Calculated properties

Compound; Case; Method; Result
AlB2-type magnesium diboride; -1.5% uniaxial deformation along [11-20]; LDA (VWN); "mean density of states in a window of roughly ±0.2 eV centred on EF 0.230 states/eV per atom; mean Fermi speed 8.471 10⁵ m/s"
Ce2TeI2; ultrathin sheet, bilayer, 0° twist, I atop Te; PBE+D3(BJ); "mean density of states in a window of roughly ±0.2 eV centred on EF 2.595 states/eV per atom; near-EF spin polarization 80.91 %; largest local magnetic moment (spin contribution) 1.036 μ_B; binding energy per unit area between the two layers 0.268 J m-2"